{"compound": "tetragonal OPoSr2", "space_group": "P4/nmm, no. 129", "method": "PET-MAD-S 1.6 (machine-learned potential)", "elastic modulus C44 [GPa]": 13.89, "ν_VRH": 0.303}
{"compound": "rhombohedral BiKSeTe", "space_group": "R3m, no. 160", "method": "DFT (PBEsol)", "remark": "without LO-TO splitting", "highest optical phonon frequency at Γ [1/cm]": 144}
{"compound": "L11 CuNi", "space_group": "R-3m, no. 166", "method": "r2SCAN meta-GGA", "real part of the dielectric function at 633 nm": -11, "imaginary part of the relative permittivity at 633 nm": 21}
{"compound": "monoclinic Ca2LaN2", "space_group": "C2/m, no. 12", "method": "rev-vdW-DF2", "density of electronic states g(E) within roughly 0.4 eV on either side of the Fermi level [states/eV per atom]": 0.215}
{"compound": "tetragonal Pt2Ta", "space_group": "I4/mmm, no. 139", "system": "Co atom occupying a Pt lattice site (Co(Pt)), 1 of 18 replaced", "method": "r2SCAN meta-GGA", "substitutional energy [eV]": 1.37}
{"compound": "monoclinic CoIrNi2Rh", "space_group": "P2_1/m, no. 11", "method": "r2SCAN meta-GGA", "main component Vzz of the EFG tensor at Co [×10²¹ V/m²]": 2.96, "asymmetry parameter of the electric field gradient at Co": 0.63, "Co quadrupolar coupling constant CQ (absolute value) [MHz]": 30.1, "frequency of the uppermost Co NQR line [MHz]": 6.17, "main component Vzz of the EFG tensor at Rh [×10²¹ V/m²]": -1.08, "asymmetry parameter of the electric field gradient at Rh": 0.86}
{"compound": "tetragonal MnPtTi2", "space_group": "P4/mmm, no. 123", "method": "r2SCAN meta-GGA", "V/N [A^3/atom]": 15.2}
{"compound": "trigonal Ag2CaTe2", "space_group": "P-3m1, no. 164", "method": "DFT (PBEsol)", "me* [m0]": 0.11}
{"compound": "LaRu2AsN", "space_group": "Cmcm", "method": "r2SCAN meta-GGA", "L*": 78, "redness (a*)": 0.00, "CIE b*": 4, "metric chroma C*ab": 4}
{"compound": "Fe6Ge2P", "space_group": "P-62m", "method": "r2SCAN meta-GGA", "main component Vzz of the EFG tensor at Ge [×10²¹ V/m²]": 8.24, "asymmetry parameter of the electric field gradient at Ge": 0.00, "Ge quadrupolar coupling constant CQ (absolute value) [MHz]": 39.1, "frequency of the uppermost Ge NQR line [MHz]": 6.51, "main component Vzz of the EFG tensor at P [×10²¹ V/m²]": -1.69, "asymmetry parameter of the electric field gradient at P": 0.00}
{"compound": "Li8TaNb7O24", "space_group": "R3", "system": "Ti on Ta's site", "method": "r2SCAN with HSE06 band edges", "remark": "further charges may be stable", "E(2+/3+) - E_VBM [eV]": 1.04, "E_CBM - E(2+/3+) [eV]": 3.99, "E_CBM - E(-/2+) [eV]": 3.79}
{"compound": "tetragonal PrVO4 (praseodymium orthovanadate)", "space_group": "I4_1/amd, no. 141", "method": "r2SCAN meta-GGA", "specific heat cv at 298 K [J/g·K]": 0.437}
{"compound": "triclinic BaSiTe3", "space_group": "P-1, no. 2", "method": "MS-PBEl", "me* [m0]": 0.76}
{"compound": "InSe on WSTe", "method": "r2SCAN+rVV10 with HSE06 band edges", "electron barrier from the bottom layer into the top layer [eV]": -1.02}
{"compound": "rhombohedral Cu2Hf2Zn15", "space_group": "R-3m, no. 166", "method": "r2SCAN meta-GGA", "ΔHf [eV atom⁻¹]": -0.13}
{"compound": "tetragonal HgPd6Th", "space_group": "P4/mmm, no. 123", "method": "r2SCAN meta-GGA", "average interband dielectric loss factor ε″ over the 800–2500 nm band": 23}